Simulation summary

Calculations on rhombohedral KBaYB6O12 in R3 with r2SCAN meta-GGA yield an effective mass of electrons in the (001) plane of 0.69 m0 and an electron effective mass along [001] of 0.44 m0.